- 1L-MoSSe (S side down)/IrO₂(110) interface: r2SCAN+rVV10 unrelaxed W_sep 0.449 J m⁻², monolayer–substrate separation 2.29 angstrom, WF of the contact 6.06 eV, change in vacuum level upon adsorption of the 2D material -1.20 eV